1. K4CdP2 (space group R-3m, No. 166): r2SCAN meta-GGA cell volume V (hexagonal axes, 21 atoms) 757.9 Å³